{"formula": "Ba4La3YTe8", "sg": "R-3m", "xc": "r²SCAN+rVV10", "Te 5s orbital occupancy per atom": 1.7, "occupied Te 5s band centre relative to EF [eV]": -11.99, "Te 5p orbital occupancy per atom": 4.9, "occupied Te 5p band centre relative to EF [eV]": -3.72}
{"formula": "Ca2YSnO", "sg": "P4/mmm", "xc": "r²SCAN", "O 2p orbital occupancy per atom": 5.2, "occupied O 2p band centre relative to EF [eV]": -6.18}
{"formula": "BaGe₃Ni", "sg": "Cmcm, no. 63", "xc": "r²SCAN", "Ge 4p orbital occupancy per atom": 2.9, "occupied Ge 4p band centre relative to EF [eV]": -3.11}
{"formula": "Au₄MgSc", "sg": "C2/m, no. 12", "xc": "r²SCAN", "Sc 3d orbital occupancy per atom": 1.9, "occupied Sc 3d band centre relative to EF [eV]": -2.64, "Au 5d orbital occupancy per atom": 9.7, "occupied Au 5d band centre relative to EF [eV]": -4.71}
{"formula": "Ba4InSn", "sg": "C2/c", "xc": "r²SCAN", "Sn 5s orbital occupancy per atom": 1.8, "occupied Sn 5s band centre relative to EF [eV]": -6.46, "Sn 5p orbital occupancy per atom": 4.3, "occupied Sn 5p band centre relative to EF [eV]": -1.08}
{"formula": "F₄Tl₃", "sg": "R3̄m, no. 166", "xc": "r²SCAN", "Tl 6s orbital occupancy per atom": 1.6, "occupied Tl 6s band centre relative to the VBM [eV]": -2.50, "Tl 6p orbital occupancy per atom": 0.5, "occupied Tl 6p band centre relative to the VBM [eV]": -2.84, "F 2p orbital occupancy per atom": 5.6, "occupied F 2p band centre relative to the VBM [eV]": -2.67}
{"formula": "NaBa3PaO6", "sg": "R-3c", "xc": "r²SCAN", "O 2p orbital occupancy per atom": 5.1, "occupied O 2p band centre relative to the VBM [eV]": -1.29}
{"formula": "bismuth zinc oxyborate", "sg": "Pba2, no. 32", "xc": "r²SCAN", "B 2p orbital occupancy per atom": 1.0, "occupied B 2p band centre relative to the VBM [eV]": -5.28, "O 2p orbital occupancy per atom": 5.0, "occupied O 2p band centre relative to the VBM [eV]": -3.07}
{"formula": "Rb4Pu3HfS8", "sg": "R-3m", "xc": "r²SCAN+rVV10", "Rb 4p orbital occupancy per atom": 6.0, "occupied Rb 4p band centre relative to EF [eV]": -12.65, "Pu 6d orbital occupancy per atom": 1.9, "Pu 5f orbital occupancy per atom": 5.4, "occupied Pu 5f band centre relative to EF [eV]": -0.99, "Hf 5d orbital occupancy per atom": 2.5}
{"formula": "In2TiO3", "sg": "Pnma", "xc": "r²SCAN+U", "O 2p orbital occupancy per atom": 4.9, "occupied O 2p band centre relative to the VBM [eV]": -4.38}
{"formula": "Ba₂O₆RhSc", "sg": "Fm3̄m, no. 225", "xc": "r²SCAN", "O 2p orbital occupancy per atom": 5.0, "occupied O 2p band centre relative to EF [eV]": -2.76}
{"formula": "La₄PtSn₈", "sg": "Pmm2, no. 25", "xc": "r²SCAN", "La 5d orbital occupancy per atom": 2.2, "occupied La 5d band centre relative to EF [eV]": -1.95, "La 4f orbital occupancy per atom": 0.1, "occupied La 4f band centre relative to EF [eV]": -1.34, "Pt 5d orbital occupancy per atom": 9.0, "occupied Pt 5d band centre relative to EF [eV]": -3.65}
{"formula": "Ni₂PtSc₄Zn", "sg": "R3̄m, no. 166", "xc": "r²SCAN", "Zn 3d orbital occupancy per atom": 9.9, "occupied Zn 3d band centre relative to EF [eV]": -7.47}
{"formula": "GeP₂Pd₇", "sg": "I4/mmm, no. 139", "xc": "r²SCAN", "P 3p orbital occupancy per atom": 3.5, "occupied P 3p band centre relative to EF [eV]": -5.57}
{"formula": "CuPd₈Te₂", "sg": "Immm, no. 71", "xc": "r²SCAN", "Te 5p orbital occupancy per atom": 3.9, "occupied Te 5p band centre relative to EF [eV]": -5.24}
{"formula": "Cu₂PuS₃", "sg": "P2₁/m, no. 11", "xc": "r²SCAN+rVV10", "Cu 3d orbital occupancy per atom": 9.7, "occupied Cu 3d band centre relative to EF [eV]": -2.44, "Pu 6d orbital occupancy per atom": 2.5, "Pu 5f orbital occupancy per atom": 5.2, "occupied Pu 5f band centre relative to EF [eV]": -1.56, "S 3p orbital occupancy per atom": 4.6}
{"formula": "C₁₂H₇N₃OS", "sg": "Cc, no. 9", "xc": "r²SCAN+rVV10", "N 2p orbital occupancy per atom": 3.4, "occupied N 2p band centre relative to the VBM [eV]": -3.73, "S 3p orbital occupancy per atom": 3.8, "occupied S 3p band centre relative to the VBM [eV]": -3.09}
{"formula": "O₂₆S₄Te₄Tm₄", "sg": "P1̄, no. 2", "xc": "r²SCAN", "S 3p orbital occupancy per atom": 1.2, "occupied S 3p band centre relative to the VBM [eV]": -6.37, "O 2p orbital occupancy per atom": 4.9, "occupied O 2p band centre relative to the VBM [eV]": -2.60}
{"formula": "CrO₃Pb", "sg": "Pm3̄m, no. 221", "xc": "r²SCAN+U", "O 2p orbital occupancy per atom": 4.9, "occupied O 2p band centre relative to EF [eV]": -3.17}
{"formula": "LaGe", "sg": "Cmcm", "xc": "r²SCAN", "Ge 4p orbital occupancy per atom": 2.7, "occupied Ge 4p band centre relative to EF [eV]": -2.47}
{"formula": "PuTa2O7", "sg": "C2/m", "xc": "r²SCAN+U", "O 2p orbital occupancy per atom": 4.8, "occupied O 2p band centre relative to the VBM [eV]": -2.67}
{"formula": "BBi₃Zr₅", "sg": "P6₃/mcm, no. 193", "xc": "r²SCAN", "Bi 6p orbital occupancy per atom": 3.5, "occupied Bi 6p band centre relative to EF [eV]": -3.87}
{"formula": "GaPd₈Sb₂", "sg": "C2/m, no. 12", "xc": "r²SCAN", "Sb 5s orbital occupancy per atom": 1.5, "occupied Sb 5s band centre relative to EF [eV]": -10.30, "Sb 5p orbital occupancy per atom": 3.2, "occupied Sb 5p band centre relative to EF [eV]": -4.52}
{"formula": "LaSr₅", "sg": "Amm2, no. 38", "xc": "r²SCAN", "La 5d orbital occupancy per atom": 2.6, "occupied La 5d band centre relative to EF [eV]": -0.67, "La 4f orbital occupancy per atom": 0.1, "occupied La 4f band centre relative to EF [eV]": -0.53}
{"formula": "Al₄Au₃GeLa₂", "sg": "P4̄m2, no. 115", "xc": "r²SCAN", "La 5d orbital occupancy per atom": 2.2, "occupied La 5d band centre relative to EF [eV]": -2.32, "La 4f orbital occupancy per atom": 0.2, "occupied La 4f band centre relative to EF [eV]": -1.93, "Au 5d orbital occupancy per atom": 9.5, "occupied Au 5d band centre relative to EF [eV]": -5.51}
{"formula": "Mo₄Nb₃W₂", "sg": "P3̄m1, no. 164", "xc": "r²SCAN", "Nb 4d orbital occupancy per atom": 4.2, "occupied Nb 4d band centre relative to EF [eV]": -2.30, "W 5d orbital occupancy per atom": 4.8, "occupied W 5d band centre relative to EF [eV]": -2.57, "Mo 4d orbital occupancy per atom": 5.2, "occupied Mo 4d band centre relative to EF [eV]": -2.41}
{"formula": "OPY", "sg": "Pnma, no. 62", "xc": "r²SCAN", "Y 4d orbital occupancy per atom": 1.5, "occupied Y 4d band centre relative to EF [eV]": -4.42, "P 3p orbital occupancy per atom": 3.3, "occupied P 3p band centre relative to EF [eV]": -4.23, "O 2p orbital occupancy per atom": 4.9, "occupied O 2p band centre relative to EF [eV]": -4.75}
{"formula": "Cl₄I₂O₆Pb₃", "sg": "C2/c, no. 15", "xc": "r²SCAN", "Pb 6s orbital occupancy per atom": 2.0, "occupied Pb 6s band centre relative to the VBM [eV]": -5.31, "Pb 6p orbital occupancy per atom": 0.9, "occupied Pb 6p band centre relative to the VBM [eV]": -2.60, "I 5p orbital occupancy per atom": 2.3, "occupied I 5p band centre relative to the VBM [eV]": -5.12}
{"formula": "Al₈CaMg₃", "sg": "P3m1, no. 156", "xc": "r²SCAN", "Al 3p orbital occupancy per atom": 2.5, "occupied Al 3p band centre relative to EF [eV]": -3.56}
{"formula": "Mn₂P₂Ra", "sg": "I4/mmm, no. 139", "xc": "r²SCAN", "Mn 3d orbital occupancy per atom": 5.6, "occupied Mn 3d band centre relative to the VBM [eV]": -2.94, "P 3p orbital occupancy per atom": 4.5, "occupied P 3p band centre relative to the VBM [eV]": -2.85}
{"formula": "C₃₆H₂₈Fe₃N₁₀S₂", "sg": "P1̄, no. 2", "xc": "r²SCAN+rVV10", "Fe 3d orbital occupancy per atom": 6.6, "occupied Fe 3d band centre relative to the VBM [eV]": -0.98, "C 2p orbital occupancy per atom": 2.7, "occupied C 2p band centre relative to the VBM [eV]": -5.75, "N 2p orbital occupancy per atom": 3.1, "occupied N 2p band centre relative to the VBM [eV]": -5.74}
{"formula": "Au₂HfPd", "sg": "Pmmn, no. 59", "xc": "r²SCAN", "Hf 5d orbital occupancy per atom": 3.0, "occupied Hf 5d band centre relative to EF [eV]": -3.27, "Pd 4d orbital occupancy per atom": 9.3, "occupied Pd 4d band centre relative to EF [eV]": -3.31, "Au 5d orbital occupancy per atom": 9.6, "occupied Au 5d band centre relative to EF [eV]": -5.18}